Computed values

Crystal & Symmetry & Functional & Isochoric heat capacity (50 K) [J/(mol K)] & Isochoric heat capacity (100 K) [J/(mol K)] & Isochoric heat capacity (200 K) [J/(mol K)] & Isochoric heat capacity (298 K) [J/(mol K)] & Isochoric heat capacity (600 K) [J/(mol K)] & Isochoric heat capacity (1000 K) [J/(mol K)] \\
\hline
V$_4$SiTe$_4$S$_4$ & F$\bar{4}$3m, #216 & r²SCAN & 83 & 177 & 264 & 294 & 316 & 321 \\